* LiSr2F4 (P-3m1): DFT-r2SCAN ρ 3.59 g/cm3, ΔE vs. competing phases 29 meV atom⁻¹, E_coh 4.85 eV/atom, electronic density of states at the Fermi level N(EF) 0.06 per eV per atom
* Cs3Au3Sb2 (No. 166): an independent-particle absorption spectrum (r²SCAN, shifted to HSE06's gap) (remark: by direct transitions alone, 0.08 eV above the indirect gap) absorption onset (α = 1 μm⁻¹) 1.86 eV
* NaCoPdF6 (No. 146): r²SCAN+U ρ 4.35 g/cm3
* rocksalt strontium monosulfide, uniaxially strained by +3.6% along [111], zero transverse strain: HSE06@PBE calculated minimum vertical band gap 3.995 eV [lab value: unstrained SrS (NaCl type, Fm-3m): smallest direct gap 4.83 eV (single crystal, 2 K, direct gap at X point)]